First-principles data

Valence-band holes in cubic O₄Sc₂Sr in No. 227 was studied in HSE06 + SOC, where its highest power factor normalised by the relaxation time at 300 K equals 36 ×10¹⁰ W/(m K² s), its highest power factor normalised by the relaxation time at 600 K equals 56 ×10¹⁰ W/(m K² s) and its highest power factor normalised by the relaxation time at 900 K equals 58 ×10¹⁰ W/(m K² s).
Within r2SCAN + SOC, valence-band holes in chalcopyrite AgGaTe₂ (remark: The undoped crystal's own electrons and holes change the coefficient by 10 μV/K or more up to 10¹⁸ per cm³ at 900 K, and the second set's often at heavier doping and lower temperature too. Those values hang on the gap, and on giving electrons and holes the same relaxation time. r2SCAN usually makes a gap too narrow. HSE06 gives these bands a gap of 1.05 eV) is found to have a (S²σ/τ)_max at T = 300 K subject to abs(S) ≥ 100 μV/K of 4.7 ×10¹⁰ W/(m K² s).
Within r2SCAN + SOC, free carriers (electrons) in orthorhombic CaGeMg in No. 62 (remark: The undoped crystal's own electrons and holes change the coefficient by 10 μV/K or more up to 10¹⁸ per cm³ at 300 K, up to 10¹⁹ at 600 K and up to 10²⁰ at 900 K, and the second set's often at heavier doping and lower temperature too. Those values hang on the gap, and on giving electrons and holes the same relaxation time. r2SCAN usually makes a gap too narrow. HSE06 gives these bands a gap of 0.27 eV) is found to have a (S²σ/τ)_max at T = 300 K subject to abs(S) ≥ 100 μV/K of 13 ×10¹⁰ W/(m K² s).
Within r2SCAN + SOC, holes in AgSnVO5 in C2/c (remark: The undoped crystal's own electrons and holes change the coefficient by 10 μV/K or more up to 10¹⁸ per cm³ at 900 K, and the second set's often at heavier doping and lower temperature too. Those values hang on the gap, and on giving electrons and holes the same relaxation time. r2SCAN usually makes a gap too narrow. HSE06 gives these bands a gap of 2.76 eV; The holes are so heavy that they may hop rather than move in bands, which the calculation assumes) is found to have a highest power factor normalised by the relaxation time at 300 K of 11 ×10¹⁰ W/(m K² s), a highest power factor normalised by the relaxation time at 600 K of 9.9 ×10¹⁰ W/(m K² s) and a highest power factor normalised by the relaxation time at 900 K of 8.8 ×10¹⁰ W/(m K² s).
Within HSE06 + SOC, free carriers (electrons) in fluorite-type F₂Ra is found to have a highest power factor normalised by the relaxation time at 300 K of 2.7 ×10¹⁰ W/(m K² s), a highest power factor normalised by the relaxation time at 600 K of 7.6 ×10¹⁰ W/(m K² s) and a highest power factor normalised by the relaxation time at 900 K of 14 ×10¹⁰ W/(m K² s).
Within r2SCAN + SOC, valence-band holes in tetragonal ordered Hg₀.₅Zn₀.₅Se in No. 122 (remark: The undoped crystal's own electrons and holes change the coefficient by 10 μV/K or more up to 10¹⁸ per cm³ at 600 K and up to 10¹⁹ at 900 K, and the second set's often at heavier doping and lower temperature too. Those values, of which some even have their sign reversed, hang on the gap, and on giving electrons and holes the same relaxation time. r2SCAN usually makes a gap too narrow. HSE06 gives these bands a gap of 0.92 eV) is found to have a (S²σ/τ)_max at T = 300 K subject to abs(S) ≥ 100 μV/K of 6.1 ×10¹⁰ W/(m K² s) and a (S²σ/τ)_max at T = 600 K subject to abs(S) ≥ 100 μV/K of 27 ×10¹⁰ W/(m K² s).
Within HSE06 + SOC, valence-band holes in trigonal Lu₂O₂S in No. 164 is found to have a (S²σ/τ)_max at T = 300 K subject to abs(S) ≥ 100 μV/K of 10 ×10¹⁰ W/(m K² s).
Valence-band holes in monoclinic Se₆TiZr₂ in No. 12 was studied in r2SCAN + SOC (remark: The undoped crystal's own electrons and holes change the coefficient by 10 μV/K or more up to 10¹⁹ per cm³ at 300 K, up to 10²⁰ at 600 K and up to 10²⁰ at 900 K, and the second set's often at heavier doping and lower temperature too. Those values hang on the gap, and on giving electrons and holes the same relaxation time. r2SCAN usually makes a gap too narrow. HSE06 gives these bands a gap of 0.47 eV), where its (S²σ/τ)_max at T = 300 K subject to abs(S) ≥ 100 μV/K equals 7.5 ×10¹⁰ W/(m K² s).
Within HSE06 + SOC, holes in Ca2GaGeN in P21/m is found to have a (S²σ/τ)_max at T = 600 K subject to abs(S) ≥ 100 μV/K of 20 ×10¹⁰ W/(m K² s).
Valence-band holes in orthorhombic N₆Sr in No. 70 was studied in HSE06 + SOC (remark: The holes are so heavy that they may hop rather than move in bands, which the calculation assumes), where its highest power factor normalised by the relaxation time at 300 K equals 18 ×10¹⁰ W/(m K² s), its highest power factor normalised by the relaxation time at 600 K equals 25 ×10¹⁰ W/(m K² s) and its highest power factor normalised by the relaxation time at 900 K equals 29 ×10¹⁰ W/(m K² s).
Free carriers (electrons) in cubic BiNSr₃ in No. 221 was studied in r2SCAN + SOC (remark: The undoped crystal's own electrons and holes change the coefficient by 10 μV/K or more up to 10¹⁸ per cm³ at 600 K and up to 10¹⁹ at 900 K, and the second set's often at heavier doping and lower temperature too. Those values hang on the gap, and on giving electrons and holes the same relaxation time. r2SCAN usually makes a gap too narrow. HSE06 gives these bands a gap of 0.58 eV), where its (S²σ/τ)_max at T = 900 K subject to abs(S) ≥ 100 μV/K equals 26 ×10¹⁰ W/(m K² s).
Free carriers (electrons) in orthorhombic ordered Sn₀.₅Ge₀.₅S in No. 26 was studied in r2SCAN + SOC (remark: The undoped crystal's own electrons and holes change the coefficient by 10 μV/K or more up to 10¹⁸ per cm³ at 900 K, and the second set's often at heavier doping and lower temperature too. Those values hang on the gap, and on giving electrons and holes the same relaxation time. r2SCAN usually makes a gap too narrow. HSE06 gives these bands a gap of 1.28 eV), where its highest power factor normalised by the relaxation time at 300 K equals 10 ×10¹⁰ W/(m K² s), its highest power factor normalised by the relaxation time at 600 K equals 35 ×10¹⁰ W/(m K² s) and its highest power factor normalised by the relaxation time at 900 K equals 66 ×10¹⁰ W/(m K² s).
Within r2SCAN + SOC, electrons in Au3GeP7 in P21/m (remark: The undoped crystal's own electrons and holes change the coefficient by 10 μV/K or more up to 10²⁰ per cm³ at 300 K, up to 10²⁰ at 600 K and up to 10²¹ at 900 K, and the second set's often at heavier doping and lower temperature too. Those values, of which some even have their sign reversed, hang on the overlap, and on giving electrons and holes the same relaxation time. r2SCAN can close a real gap. HSE06 gives these bands no gap) is found to have a highest power factor normalised by the relaxation time at 300 K of 2.8 ×10¹⁰ W/(m K² s), a highest power factor normalised by the relaxation time at 600 K of 7.8 ×10¹⁰ W/(m K² s) and a highest power factor normalised by the relaxation time at 900 K of 13 ×10¹⁰ W/(m K² s).
Within HSE06 + SOC, valence-band holes in rhombohedral CuLuO₂ in No. 166 is found to have a highest power factor normalised by the relaxation time at 300 K of 36 ×10¹⁰ W/(m K² s), a highest power factor normalised by the relaxation time at 600 K of 72 ×10¹⁰ W/(m K² s) and a highest power factor normalised by the relaxation time at 900 K of 98 ×10¹⁰ W/(m K² s).
Free carriers (electrons) in monoclinic ordered AgAlTe₁.₅Se₀.₅ in No. 5 was studied in r2SCAN + SOC, where its highest power factor normalised by the relaxation time at 300 K equals 1.5 ×10¹⁰ W/(m K² s), its highest power factor normalised by the relaxation time at 600 K equals 6.4 ×10¹⁰ W/(m K² s) and its highest power factor normalised by the relaxation time at 900 K equals 16 ×10¹⁰ W/(m K² s).
Within r2SCAN + SOC, valence-band holes in tetragonal BaGe₃Mg₄ in No. 123 (remark: The undoped crystal's own electrons and holes change the coefficient by 10 μV/K or more up to 10²⁰ per cm³ at 300 K, up to 10²¹ at 600 K and up to 10²¹ at 900 K, and the second set's often at heavier doping and lower temperature too. Those values hang on the overlap, and on giving electrons and holes the same relaxation time. r2SCAN can close a real gap. HSE06 gives these bands no gap) is found to have a highest power factor normalised by the relaxation time at 300 K of 16 ×10¹⁰ W/(m K² s), a highest power factor normalised by the relaxation time at 600 K of 45 ×10¹⁰ W/(m K² s) and a highest power factor normalised by the relaxation time at 900 K of 62 ×10¹⁰ W/(m K² s).